First-principles data

cubic LuNiSb(110) grown on tetragonal CuGaSe2(110) | r2SCAN+rVV10 | work of separation 1.37 J/m² | shortest distance across 2.26 Å | interface dipole -1.06 eV
antifluorite Li2O(111) grown on hexagonal SrCuAs(0001) | r2SCAN+rVV10 | work of separation 1.01 J/m² | shortest distance across 2.39 Å | interface dipole -1.08 eV
anti-ThCr2Si2-type Gd2BiO2(101) grown on orthorhombic AlGaN2(100) [wurtzite (11-20)] | r2SCAN+rVV10 (remark: this method failed a lab check: work of separation) | work of separation 1.79 J/m²
Sn(100) deposited on molybdite-structured MoO3(100) | r2SCAN+rVV10 (remark: this method failed its lab check) | work of separation 0.60 J/m² | work of adhesion (at most twice the metal's surface energy) 0.60 J/m² | contact angle 89 degrees
Fm-3m Cu(111) on I-42d CuBS2(103) | r2SCAN+rVV10 (remark: this method failed a lab check: work of separation) | work of separation 1.25 J/m²
cubic CuI(110) grown on chalcopyrite CuAlTe2(110) | r2SCAN+rVV10 | work of separation 0.723 J/m² | shortest distance across 2.49 Å | interface dipole -0.279 eV
γ-Li3PO4(100) grown on trigonal BaMg2Bi2(10-11) | r2SCAN+rVV10 | work of separation 0.53 J/m² | shortest distance across 2.05 Å | interface dipole -1.01 eV
fcc Al(111) grown on cubic Ni3Ge(111) | r2SCAN+rVV10 | work of separation 3.33 J/m² | shortest distance across 2.35 Å | contact potential -0.88 eV